Calculated properties

With r²SCAN+rVV10, we obtain for rhombohedral C<sub>8</sub>H<sub>18</sub>F<sub>6</sub>O<sub>6</sub>P<sub>2</sub>S<sub>2</sub> (R-3m) a cell volume V (hexagonal axes) of 1242 Å³ and a number of atoms in the cell of 126. With PET-OMAD-S (machine-learned potential), we obtain for cubic Sr<sub>2</sub>HfTiO<sub>6</sub> (Fm-3m) (remark: doubtful: the cells may differ in a second way, such as a distortion that only some of them made, so their differences needn't come from the stated change) a cell volume V of 508.6 Å³ and a number of formula units Z of 4. Calculations on GaAlInP3 (P1) with GGA-PBEsol yield a unit cell volume (Z = 4) of 524.8 Å³ and a volume per atom of 21.87 Å³. Calculations on Co2HfSi (Fm-3m) with r²SCAN yield a volume of the conventional unit cell (Z = 4) of 207.4 Å³. Calculations on BaSrTi2O6 (Cm) with PET-OMat-S (machine-learned potential) yield a volume of the conventional unit cell (20 atoms) of 258.8 Å³ and a volume per atom of 12.94 Å³. Calculations on KRbI2O6 (Pm) with mBEEF yield a unit-cell volume of 190.4 Å³ and a number of formula units Z of 1. Calculations on orthorhombic PbYCuS<sub>3</sub> (Pnma) with r²SCAN+rVV10 yield a unit-cell volume of 513.6 Å³, a number of atoms in the cell of 24 and a volume per atom of 21.40 Å³. Calculations on monoclinic KYCrCl<sub>6</sub> (C2/c) with r²SCAN+U+rVV10 yield a cell volume (Z = 4) of 1033 Å³. With PET-OMat-S (machine-learned potential), we obtain for cubic Ni<sub>2</sub>AuIn (Fm-3m) a cell volume (16 atoms) of 236.1 Å³ and a volume per atom of 14.75 Å³. With GGA-PBEsol, we obtain for cubic Cs<sub>2</sub>WI<sub>6</sub> (Fm-3m) a unit-cell volume of 1419 Å³, a number of formula units Z of 4 and a volume per atom of 39.42 Å³. Calculations on B20 PtAl (P213) with r²SCAN+SOC yield a cell volume V of 115.8 Å³ and a number of formula units Z of 4. With r²SCAN+SOC, we obtain for Ga3PSb2 (Imm2) a unit cell volume (12 atoms) of 308.0 Å³.